{"formula": "MgMn2PbO6", "sg": "R3, #146", "xc": "r2SCAN meta-GGA", "cell volume V (hexagonal axes) [Å³]": 319.2, "number of atoms in the cell": 30, "volume per atom [Å³]": 10.64}
{"formula": "SnC", "sg": "P63/mmc", "xc": "DFT-LDA", "volume of the conventional unit cell [Å³]": 77.95, "number of formula units Z": 2, "volume per atom [Å³]": 19.49}
{"formula": "V5Ru", "sg": "Cmmm, #65", "xc": "HSE03+SOC", "volume of the conventional unit cell (Z = 2) [Å³]": 155.5, "volume per atom [Å³]": 12.96}
{"formula": "SiGe", "sg": "Cm", "xc": "GFN1-xTB (tight binding)", "unit cell volume [Å³]": 369.2, "number of atoms in the cell": 16}
{"formula": "YLuPdZnO6", "sg": "R3, #146", "xc": "DFT (PBEsol)", "cell volume V (hexagonal axes) [Å³]": 347.1, "number of atoms in the cell": 30, "volume per atom [Å³]": 11.57}
{"formula": "Cr2NiRh9", "sg": "P4/mmm", "xc": "r2SCAN meta-GGA", "conventional cell volume [Å³]": 160.8, "number of formula units Z": 1}
{"formula": "Ba2Cu2STeF2", "sg": "P4mm, #99", "xc": "r2SCAN meta-GGA", "volume of the conventional unit cell (8 atoms) [Å³]": 168.2, "volume per atom [Å³]": 21.03}
{"formula": "MgTiRhGa", "sg": "F-43m, #216", "xc": "PET-OMat-S+D3(BJ) (machine-learned potential)", "unit cell volume [Å³]": 233.8, "number of formula units Z": 4, "volume per atom [Å³]": 14.61}
{"formula": "Mg2Pt8Sb", "sg": "P4/mmm, #123", "xc": "r2SCAN meta-GGA", "unit cell volume (Z = 1) [Å³]": 179.3}
{"formula": "Tl4La3PuS8", "sg": "R-3m, #166", "xc": "r2SCAN+rVV10", "cell volume (hexagonal axes, Z = 3) [Å³]": 1362}
{"formula": "TbMoO4Cl", "sg": "C2/m, #12", "xc": "r2SCAN+rVV10", "unit cell volume (Z = 4) [Å³]": 480.5}
{"formula": "Hf2Ag", "sg": "I4/mmm", "xc": "HISS", "unit cell volume (Z = 2) [Å³]": 124.7}
{"formula": "actinium nitride", "sg": "Fm-3m, #225", "xc": "r2SCAN+rVV10", "conventional cell volume [Å³]": 167.8, "number of formula units Z": 4, "volume per atom [Å³]": 20.98}
{"formula": "Li2Pt3B", "sg": "P4332", "xc": "DFT (PBEsol)", "unit-cell volume (Z = 4) [Å³]": 308.4, "volume per atom [Å³]": 12.85}
{"formula": "Pb4SSe2Te", "sg": "R3m, #160", "xc": "r2SCAN meta-GGA", "cell volume (hexagonal axes) [Å³]": 719.6, "number of atoms in the cell": 24}
{"formula": "AsSe2", "sg": "C2, #5", "xc": "r2SCAN+rVV10", "volume of the conventional unit cell [Å³]": 635.5, "number of formula units Z": 8}
{"formula": "ZrIr2Zn", "sg": "Fm-3m, #225", "xc": "r2SCAN meta-GGA", "cell volume [Å³]": 250.2, "number of formula units Z": 4}
{"formula": "TiNbRu2", "sg": "Pmma, #51", "xc": "DFT (PBE)", "unit cell volume [Å³]": 122.3, "number of atoms in the cell": 8, "volume per atom [Å³]": 15.28}
{"formula": "Sn2GeSi", "sg": "R3m", "xc": "DFT (PBEsol)", "unit cell volume (hexagonal axes) [Å³]": 332.9, "number of atoms in the cell": 12}
{"formula": "RuZnGe4", "sg": "I4/mcm, #140", "xc": "r2SCAN meta-GGA", "unit cell volume [Å³]": 389.8, "number of formula units Z": 4}
{"formula": "SrZn3Si", "sg": "I4mm, #107", "xc": "DFT (PBEsol)", "unit cell volume (Z = 2) [Å³]": 187.3}
{"formula": "TlFeS2", "sg": "Cc, #9", "xc": "r2SCAN meta-GGA", "cell volume V [Å³]": 396.0, "number of formula units Z": 4}
{"formula": "ZrV3Rh12", "sg": "Im-3m, #229", "xc": "DFT (PBEsol)", "unit cell volume [Å³]": 440.5, "number of atoms in the cell": 32, "volume per atom [Å³]": 13.77}
{"formula": "AgCuIn4", "sg": "Cmme", "xc": "DFT (PBEsol)", "unit-cell volume (Z = 4) [Å³]": 490.2}